compound	symmetry	system	theory	remark	result
trigonal ordered Ge0.125Si0.875O2	P3_121	-	r²SCAN	-	shortest Si–O distance 1.61 angstrom; shortest Ge–O distance 1.73 angstrom
I-42m Zr3GeO8(001) on Pnma LaBO3(101)	-	-	r²SCAN+rVV10 with HSE06 band edges	-	valence band lineup (Zr3GeO8 measured from LaBO3) -0.212 eV; conduction band lineup (Zr3GeO8 measured from LaBO3) -1.23 eV
trigonal ordered Mg2Zn0.5Hg0.5As2	P3m1	-	HSE06	-	onset energy of strong light absorption (abs. coeff. 10/μm) 2.031 eV; reflectivity at 589 nm 38.94 %; index of refraction n for 589 nm light 4.229; imaginary part of the refractive index at 589 nm 0.598; index of refraction n for 193 nm light 1.324; imaginary part of the refractive index at 193 nm 2.616
trigonal AgAlGaHgO4	P3m1	m/n superlattice, m = 1, n = 1	HSE06	doubtful: it includes the strain energy of another functional's geometry	ΔEf -1.59 eV per atom
ScHfPt6	P4/mmm	neutral H interstitial, 32-atom cell, from the pure elements	PBEsol	-	formation energy 0.29 eV
orthorhombic BNa2O3Rb	Pmmn	Mg(Na) defect, in the growth regime where the defect forms most readily	r²SCAN with HSE06 band edges	further charges may be stable	charge-state +1 formation energy (EF at the VB maximum) -2.43 eV
tetragonal CoNi2Rh	I4/mmm	-	r²SCAN	-	net magnetic moment μ 1.14 μ_B/atom
monoclinic AuLi4NaO4	C2/m	-	r²SCAN	-	shortest Li–O distance 1.90 angstrom; shortest Au–O distance 2.04 angstrom; shortest Na–O distance 2.22 angstrom
monoclinic C14H10BrNO2	Cc	-	r²SCAN+rVV10	-	distance to the convex hull 256 meV per atom; cohesive energy of the solid 5.24 eV per atom; mass density 1.69 g cm⁻³
tetragonal ordered Si0.5Ge0.5O2	I-4	-	LMBJ	-	electron band mass 0.75 m0
monoclinic As3PS2Y6	C2/m	-	r²SCAN	-	resistivity–mean free path product along the worst axis 23.6 ×10⁻¹⁶ Ω m²
wolframite InTaO4	P2/c	interstitial O, in the growth that favours it most	r²SCAN with HSE06 band edges	-	energy of defect formation with the Fermi level at the gap centre 3.09 eV
monoclinic KRbSSiTe2	C2/m	-	r²SCAN+rVV10	-	average Bader volume of Rb 30.7 Å3; average Bader volume of K 23.2 Å3; average Bader volume of Si 11.7 Å3; average Bader volume of Te 54.9 Å3; average Bader volume of S 37.0 Å3
orthorhombic C4Ti3V	Cmmm	-	r²SCAN	-	unscreened plasma energy ħω_pl 4.7 eV; square root of the mean-square Fermi velocity 0.53 ×10⁶ m/s; density of states at the Fermi level for both spins 0.29 per eV per atom; Eliashberg coupling constant λ 0.50; electron-phonon coupling parameter for transport 0.61; phonon energy at 50% of the integrated transport EPC strength λtr 32 meV
orthorhombic KTl	Cmce	-	r²SCAN shifted to the HSE06 gap with spin–orbit coupling	-	computed absorption onset relative to the band gap 0.18 eV; absorption threshold for vertical transitions at α = 10 μm⁻¹ 0.78 eV; direct contribution to the absorption coefficient at 589 nm 61 per μm; ideal solar cell efficiency η (thickness L = 0.5 μm, direct absorption) 4.2 %
(101) tetragonal ordered CdSn0.5Si0.5As2 surface	I-4	-	r²SCAN+rVV10	may be polar	γ_surf 0.84 J/m2
orthorhombic BeMnS3Tl	Cmcm	-	r²SCAN	-	ΔEf -0.87 eV per atom
orthorhombic O3Sb2	Pccn	Cu(i) defect	r²SCAN with HSE06 band edges	-	ZPL position for hole capture by a center of charge -1 2.28 eV; E_rel (h⁺ capture at q = -1) 0.65 eV; average phonon energy ⟨ħω⟩ for hole trapping at a defect of charge -1 51 meV; HR factor S, lower limit (h⁺ capture, charge state -1) 12.6; Eem (radiative h⁺ capture, initial charge -1) 1.63 eV
monoclinic PdSn2Sr2	C2/m	-	r²SCAN	-	shortest Pd–Sn distance 2.74 angstrom; shortest Sr–Sn distance 3.38 angstrom
Cs6TeSe5	P31m	-	mBJ	doubtful	electron band mass 0.52 m0
Cu2MgTiS4	I-42m	Mg on Cu's site	HSE06	further charges may be stable	(0/+1) charge transition level above the VBM 1.45 eV; (0/+1) charge transition level below the CBM 0.49 eV
tetragonal CuFe2MoPt4	P4/mmm	+1.5% equibiaxial strain in (001)	PBEsol	-	density of states within about 0.2 eV of the Fermi energy 0.670 states/eV per atom; spin polarisation in the vicinity of the Fermi level -19.29 %; maximum spin magnetic moment on a single atom 2.969 μB
YBi3Ti3O12	Pc	-	r²SCAN shifted to the HSE06 gap	-	static index of refraction (electronic only) 2.29; ε_inf 5.27; index of refraction n for 589 nm light 2.37; static electronic birefringence 0.041; birefringence (λ = 589 nm) 0.047; Abbe number 24
Nb2ZrTiN4	P3m1	on the lattice of Hf2ZrTiN4	HSE06	-	density of states within about 0.2 eV of the Fermi energy 0.152 states/eV per atom
BaPd2S4	P21/m	+1.6% biaxial strain in the (001) plane, other dimensions held	PBE0-1/3	-	computed direct band gap 3.423 eV
monoclinic GaInO4Zn	P2/m	N(O)-Al(Ga), ordered alloy phase	HSE06	-	binding energy of the complex ((Al(Ga)-N(O))^{0} from Al(Ga)^{0} + N(O)^{0}, energy released on pairing) -0.14 eV; binding energy of the complex ((Al(Ga)-N(O))^{-1} from Al(Ga)^{0} + N(O)^{-1}, energy released on pairing) -0.26 eV
tetragonal Al7AuSr2	P4mm	-	r²SCAN	-	mean atomic volume 21.7 Å³/atom
tetragonal Bi2DyIO4	P4/mmm	-	r²SCAN	-	rms vibrational amplitude of dysprosium along a single axis at T = 298 K 0.077 angstrom; rms vibrational amplitude of bismuth along a single axis at T = 298 K 0.076 angstrom; rms vibrational amplitude of oxygen along a single axis at T = 298 K 0.085 angstrom; rms vibrational amplitude of iodine along a single axis at T = 298 K 0.115 angstrom
triclinic C17H16O2S	P-1	-	r²SCAN+rVV10	-	electron effective mass me* at 10° to [1−11] 2.9 m0; electron effective mass me* at 20° to [110] 18 m0; electron effective mass me* at 4° to [1−1−1] 23 m0
orthorhombic CrGe2	Pnma	-	r²SCAN	-	site magnetic moment (max.) 2.59 μB; magnetization 0.00 T; Fermi-level spin polarization magnitude 0.00 %; energy of the lowest non-ferromagnetic order relative to the ferromagnetic state -74 meV per magnetic atom
cubic Cu3Mn	Pm-3m	-	r²SCAN	-	main component Vzz of the EFG tensor at Mn -0.22 ×10²¹ V/m²; Mn quadrupolar asymmetry parameter ηQ 0.00; magnitude of the Mn quadrupole coupling constant 1.76 MHz; highest NQR transition frequency for Mn 0.528 MHz; main component Vzz of the EFG tensor at Cu -1.12 ×10²¹ V/m²; Cu quadrupolar asymmetry parameter ηQ 0.00
orthorhombic Co5FeSc6	Immm	-	r²SCAN	-	per-atom electron population of the occupied Sc(3d) states 2.0; normalized first moment of the occupied Sc 3d projected density of states about EF -1.77 eV; per-atom electron population of the occupied Fe(3d) states 6.8; normalized first moment of the occupied Fe 3d projected density of states about EF -1.97 eV; per-atom electron population of the occupied Co(3d) states 7.9; normalized first moment of the occupied Co 3d projected density of states about EF -1.79 eV